DFT results

Ti4CrN5 (space group R-3m, no. 166) / DFT-PBEsol (remark: another spin order may be lower) / total magnetic moment per formula unit: 2.12 μB
lithium zinc chloride (Li2ZnCl4) (space group I4/mmm, no. 139) / DFT-r2SCAN / total spin moment: 0.00 μB/formula unit
Y7ScO12 (space group C2/c) / r2SCAN+rVV10 / net magnetic moment: 0.00 μB per formula unit
KAgCo2Cl6 (space group C2/c, no. 15) / r2SCAN+U+rVV10 / magnetic moment: 0.00 μB/formula unit
Ru2CoPt4Ag (space group P4/mmm) / DFT (LDA) (remark: another spin order may be lower) / magnetic moment: 3.46 μB per formula unit
Tc3IrSi4 (space group R3, no. 146) / DFT-r2SCAN / total magnetic moment per formula unit: 0.00 μB
Fe3Co (space group Cmmm, no. 65) / DFT-PBE / magnetic moment per formula unit: 9.20 μB
YVNi4 (space group F-43m) / r2SCAN+SOC (remark: not the ground state) / total spin moment: 2.61 μB per formula unit
CuZn(SeO3)2 (space group P21/c) / DFT-r2SCAN / net moment per formula unit: 1.0 μB
BaIn2As2 (space group P63/mmc) / DFT-r2SCAN / total magnetic moment: 0.00 μB/formula unit
LaAu2 (space group P6/mmm) / DFT-PBE / total magnetic moment per formula unit: 0.00 μB
Zr2CBr2 (space group P-3m1, no. 164) / rev-vdW-DF2 / total magnetic moment per formula unit: 0.00 μB
Sc2GeSe (space group R-3m, no. 166) / DFT-r2SCAN / total magnetic moment: 0.00 μB per formula unit
Ni12SnGe3 (space group P4/mmm, no. 123) / DFT-r2SCAN / total magnetic moment: 0.56 μB per formula unit
Sr4CoN3 (space group P-6m2) / DFT-r2SCAN (remark: the magnetic order is undecided) / magnetic moment per formula unit: 0.07 μB
CsCu2TcBr8 (space group C2/m, no. 12) / r2SCAN+U+rVV10 / total magnetic moment per formula unit: 0.00 μB
Fe4Ni (space group I4/mmm, no. 139) / DFT-PBE (remark: another spin order may be lower) / magnetic moment: 11.13 μB/formula unit
MnRh2Se4 (space group C2/m, no. 12) / DFT-r2SCAN (remark: other calculations of this phase find no net moment) / magnetic moment: 5.00 μB per formula unit
Ba2PdMoTe4 (space group P1, no. 1) / DFT-r2SCAN / magnetic moment: 0.00 μB per formula unit
Li8HfO6 (space group R-3, no. 148) / DFT-r2SCAN / net magnetic moment: 0.00 μB per formula unit
Fe14O19(OH)4·H2O (space group C2) / r2SCAN+U+rVV10 / magnetic moment per formula unit: 0.00 μB
Co5Te8 (space group P-3m1) / DFT-r2SCAN / total spin moment: 2.56 μB/formula unit
double perovskite LiBa2OsO6 / DFT-r2SCAN / net magnetic moment: 1.0 μB per formula unit
Bi8Rh8O27 (space group R3m, no. 160) / DFT-r2SCAN / net magnetic moment: 0.00 μB per formula unit